{"compound": "Ti6Ga2As", "space_group": "P-62m", "method": "PET-OMAD-S (machine-learned potential)", "unit-cell volume (9 atoms) [Å³]": 143.7, "volume per atom [Å³]": 15.97}